Simulation summary

compound, space group, method, L*, a* coordinate in CIELAB color space, b* (CIELAB color), chroma C*
TaNb2S6, C2/m, r2SCAN+rVV10, 64, 10, 15, 18
La2IrGa10, I4/mmm, r²SCAN, 82, -1, 1, 2
Ca3RhZn8, R3m, r²SCAN, 82, -1, 4, 4
YPt2In, P21/m, r²SCAN, 80, 0.00, 3, 3
Cu5P, C2/m, r²SCAN, 85, -1, 6, 6
Zr3Au5, P4/mmm, r²SCAN, 75, 0.00, 1, 1
LaZnSi, I-4m2, r²SCAN, 74, 1, 1, 1
MnNiAl2, P4/mmm, r²SCAN, 72, -2, -5, 5
AgRh2S4, Fd-3m, r²SCAN, 69, -2, -4, 5
Ta2VMn, P4/mmm, r²SCAN, 78, 0.00, -1, 1
Sc4IrPd3, P4/mmm, r²SCAN, 72, 2, 21, 21
InTeS, Cmcm, r2SCAN+rVV10, 66, -4, -2, 5